First-principles data

Fe2ZnGa (space group P4/mmm) by r2SCAN -> ε2^inter(3 eV) 19, ε2^inter(5 eV) 11
Cu₆Mg₄P₆Rh (space group Im3̄m, No. 229), spin-orbit: if heavy by anisotropic Eliashberg theory in r2SCAN -> superconducting transition temperature from anisotropic Eliashberg theory in r2SCAN, including any correction for spin-orbit coupling 0.7 K
Ni₃ScZn₉ (space group C2/m, No. 12), (0 0 1) surface by RPBE -> RPBE Ead(OH) -0.38 eV, Ead of Cl using RPBE -1.36 eV, ΔE_Cl* − ΔE_OH* from RPBE -0.975 eV
Tm(SO4)(OH) (space group P21/c) by HSE06 (remark: 4f levels left out) -> theoretical VBM–CBM gap 7.78 eV
Br₂ClRb₃ (space group P3̄m1, No. 164), lattice fixed to that of Cs₃ClBr₂ by G0W0+BSE -> electron–hole binding energy of the lowest direct excitonic state 1.159 eV, optical gap (lowest bright exciton) 6.035 eV, index of refraction n at a wavelength of 589 nm accounting for electron-hole attraction 1.547
ScMg8Au6 (space group R-3) by r2SCAN -> ε2^inter(0.5 eV) 71, ε2^inter(0.75 eV) 37, ε2^inter(1 eV) 27, ε2^inter(1.25 eV) 29, ε2^inter(1.5 eV) 24, ε2^inter(2 eV) 21
O₁₁P₂SrTa₂ (space group R3̄m, No. 166) by r2SCAN -> hull distance 32 meV per atom, crystal binding energy relative to isolated atoms 6.40 eV/atom, density ρ 5.12 g/cc, formation energy per atom including spin-orbit coupling -2.917 eV/atom
Al₃Ir₂La (space group Cmcm, No. 63), (1 1 0) surface, film 12.3 angstroms in thickness by HSE06 (remark: doubtful: it includes the strain energy of another functional's geometry) -> γ_surf 1.68 J m-2
MgRh₂Ta (space group Fm3̄m, No. 225) by rev-vdW-DF2 -> near-Fermi-level density of states (DOS, window half-width ≈ 0.2 eV) 0.777 states/eV per atom, average Fermi velocity 3.010 10⁵ m/s
YScNi2Ga2 (space group P-3m1) by r2SCAN -> Fermi-level DOS projected onto Y 4d orbitals (per eV per Y atom) 0.58, Fermi-level DOS projected onto Sc 3d orbitals (per eV per Sc atom) 0.65, Fermi-level DOS projected onto Ni 3d orbitals (per eV per Ni atom) 0.53, Fermi-level DOS projected onto Ga 4s orbitals (per eV per Ga atom) 0.017, Fermi-level DOS projected onto Ga 4p orbitals (per eV per Ga atom) 0.64
FePt5Ag2 (space group I4/mmm) by r2SCAN -> real part of the relative permittivity at 633 nm -13, ε″(633 nm) 28
CoFeO(BO3) warwickite (space group Pnma) by r2SCAN+U -> hull distance 25 meV per atom, density ρ 4.61 g/cc